DFT results

Formula & Symmetry & Theory & Result \\
\hline
MnFe$_3$Co & Cmmm, orthorhombic & PET-OMat-S (machine-learned potential) & unit cell volume 227.3 Å³; number of formula units Z 4 \\
TlAg$_{14}$In$_6$Ga$_7$O$_{28}$ & P$\bar{3}$, trigonal & r²SCANh & unit cell volume (Z = 1) 745.9 Å³ \\
V$_8$Rh & I4/mmm, tetragonal & DFT (PBEsol) & cell volume V (18 atoms) 232.6 Å³ \\
manganese pyrovanadate & C2/m, monoclinic & DFT (PBEsol) & cell volume V (Z = 2) 264.5 Å³ \\
NiPt$_3$Cu$_8$ & P$\bar{3}$m1, trigonal & r2SCAN meta-GGA & unit cell volume 150.4 Å³; number of atoms in the cell 12; volume per atom 12.53 Å³ \\
LaAuGa$_2$Al$_4$ & P4/mmm, tetragonal & PBEsol+D3 & unit-cell volume 150.7 Å³; number of formula units Z 1 \\
Be2SnGeP4 & I-4 & r2SCAN meta-GGA & unit cell volume 298.9 Å³; number of atoms in the cell 16 \\
HfZr2O & C2 & SG4 & unit cell volume 275.5 Å³; number of formula units Z 4 \\